Computed values

| formula | space group | case | method | remark | result |
|---|---|---|---|---|---|
| K2TeCl6 | P2_1/c | p-type carriers | r2SCAN with spin–orbit coupling | - | thermoelectric power (TEP) at 300 K with doping of 1e+18 per cubic centimetre 669 μV K⁻¹; thermoelectric power (TEP) at 300 K with doping of 1e+19 per cubic centimetre 472 μV K⁻¹; thermoelectric power (TEP) at 300 K with doping of 1e+20 per cubic centimetre 279 μV K⁻¹; thermoelectric power (TEP) at 300 K with doping of 1e+21 per cubic centimetre 114 μV K⁻¹ |
| La2GaAlO6 | C2/m | holes | r2SCAN with spin–orbit coupling | - | thermoelectric power (TEP) at 300 K with doping of 1e+18 per cubic centimetre 727 μV K⁻¹; thermoelectric power (TEP) at 300 K with doping of 1e+19 per cubic centimetre 529 μV K⁻¹; thermoelectric power (TEP) at 300 K with doping of 1e+20 per cubic centimetre 336 μV K⁻¹; thermoelectric power (TEP) at 300 K with doping of 1e+21 per cubic centimetre 173 μV K⁻¹ |
| SrAgAsO4 | Cmcm | electron transport | HSE06 with spin–orbit coupling | - | thermoelectric power (TEP) at 300 K with doping of 1e+18 per cubic centimetre -372 μV K⁻¹; thermoelectric power (TEP) at 300 K with doping of 1e+19 per cubic centimetre -185 μV K⁻¹; thermoelectric power (TEP) at 300 K with doping of 1e+20 per cubic centimetre -55 μV K⁻¹ |
| M-fergusonite TmNbO4 | - | p-type carriers | HSE06 | - | thermoelectric power (TEP) at 300 K with doping of 1e+18 per cubic centimetre 622 μV K⁻¹; thermoelectric power (TEP) at 300 K with doping of 1e+19 per cubic centimetre 424 μV K⁻¹; thermoelectric power (TEP) at 300 K with doping of 1e+20 per cubic centimetre 234 μV K⁻¹; thermoelectric power (TEP) at 300 K with doping of 1e+21 per cubic centimetre 97 μV K⁻¹ |
| CaHfSiO5 | C2/c | p-type carriers | HSE06 with spin–orbit coupling | - | thermoelectric power (TEP) at 300 K with doping of 1e+18 per cubic centimetre 728 μV K⁻¹; thermoelectric power (TEP) at 300 K with doping of 1e+19 per cubic centimetre 530 μV K⁻¹; thermoelectric power (TEP) at 300 K with doping of 1e+20 per cubic centimetre 330 μV K⁻¹; thermoelectric power (TEP) at 300 K with doping of 1e+21 per cubic centimetre 124 μV K⁻¹ |
| Ca3Te2S | P-3m1 | electron transport | r2SCAN with spin–orbit coupling | - | thermoelectric power (TEP) at 300 K with doping of 1e+18 per cubic centimetre -495 μV K⁻¹; thermoelectric power (TEP) at 300 K with doping of 1e+19 per cubic centimetre -299 μV K⁻¹; thermoelectric power (TEP) at 300 K with doping of 1e+20 per cubic centimetre -124 μV K⁻¹; thermoelectric power (TEP) at 300 K with doping of 1e+21 per cubic centimetre -32 μV K⁻¹ |
| Hf3ZrO8 | I-42m | p-type carriers | r2SCAN with spin–orbit coupling | - | thermoelectric power (TEP) at 300 K with doping of 1e+18 per cubic centimetre 785 μV K⁻¹; thermoelectric power (TEP) at 300 K with doping of 1e+19 per cubic centimetre 587 μV K⁻¹; thermoelectric power (TEP) at 300 K with doping of 1e+20 per cubic centimetre 390 μV K⁻¹; thermoelectric power (TEP) at 300 K with doping of 1e+21 per cubic centimetre 202 μV K⁻¹ |
| Ag3ZrF7 | Cm | electron transport | HSE06 with spin–orbit coupling | - | thermoelectric power (TEP) at 300 K with doping of 1e+18 per cubic centimetre -447 μV K⁻¹; thermoelectric power (TEP) at 300 K with doping of 1e+19 per cubic centimetre -253 μV K⁻¹; thermoelectric power (TEP) at 300 K with doping of 1e+20 per cubic centimetre -92 μV K⁻¹; thermoelectric power (TEP) at 300 K with doping of 1e+21 per cubic centimetre -22 μV K⁻¹ |
| Li4SnS4 | Pnma | p-type carriers | r2SCAN with spin–orbit coupling | - | thermoelectric power (TEP) at 300 K with doping of 1e+18 per cubic centimetre 542 μV K⁻¹; thermoelectric power (TEP) at 300 K with doping of 1e+19 per cubic centimetre 347 μV K⁻¹; thermoelectric power (TEP) at 300 K with doping of 1e+20 per cubic centimetre 178 μV K⁻¹; thermoelectric power (TEP) at 300 K with doping of 1e+21 per cubic centimetre 76 μV K⁻¹ |
| Ag2GeF6 | P2_1/c | p-type carriers | r2SCAN with spin–orbit coupling | The holes are so heavy that they may hop rather than move in bands, which the calculation assumes | thermoelectric power (TEP) at 300 K with doping of 1e+18 per cubic centimetre 820 μV K⁻¹; thermoelectric power (TEP) at 300 K with doping of 1e+19 per cubic centimetre 621 μV K⁻¹; thermoelectric power (TEP) at 300 K with doping of 1e+20 per cubic centimetre 423 μV K⁻¹; thermoelectric power (TEP) at 300 K with doping of 1e+21 per cubic centimetre 226 μV K⁻¹ |
| β-SbO2 | C2/c | holes | r2SCAN with spin–orbit coupling | - | thermoelectric power (TEP) at 300 K with doping of 1e+18 per cubic centimetre 640 μV K⁻¹; thermoelectric power (TEP) at 300 K with doping of 1e+19 per cubic centimetre 442 μV K⁻¹; thermoelectric power (TEP) at 300 K with doping of 1e+20 per cubic centimetre 246 μV K⁻¹; thermoelectric power (TEP) at 300 K with doping of 1e+21 per cubic centimetre 87 μV K⁻¹ |
| ZrSe2 | R-3m | electrons | r2SCAN with spin–orbit coupling | The undoped crystal's own electrons and holes change the coefficient by 10 μV/K or more up to 10¹⁹ per cm³ at 600 K and up to 10¹⁹ at 900 K, and the second set's often at heavier doping and lower temperature too. Those values hang on the gap, and on giving electrons and holes the same relaxation time. r2SCAN usually makes a gap too narrow. HSE06 gives these bands a gap of 0.71 eV | thermoelectric power (TEP) at 300 K with doping of 1e+18 per cubic centimetre -530 μV K⁻¹; thermoelectric power (TEP) at 300 K with doping of 1e+19 per cubic centimetre -333 μV K⁻¹; thermoelectric power (TEP) at 300 K with doping of 1e+20 per cubic centimetre -153 μV K⁻¹; thermoelectric power (TEP) at 300 K with doping of 1e+21 per cubic centimetre -45 μV K⁻¹ |